Computed values

Within r2SCAN, amorphous Mo59Ta29Ni12 (remark: a learned potential made the glass; some cells are partly ordered; not converged) is found to have an absolute thermoelectric power at 300 K of 2.0 μV K⁻¹.